Simulation summary

Crystal, Space group, Method, Result
Co-Pt-Cu compound CoPt2Cu, No. 123, SevenNet-0 (machine-learned potential), cell volume V 55.32 Å³; number of atoms in the cell 4
YAcF6 (yttrium actinium fluoride), No. 174, r2SCAN meta-GGA, unit cell volume (8 atoms) 127.2 Å³
CdSnPbCl6, P312, DFT (PBEsol), cell volume (9 atoms) 251.2 Å³; volume per atom 27.91 Å³
Y2Te2S, No. 70, r2SCAN+rVV10, unit cell volume 2487 Å³; number of formula units Z 16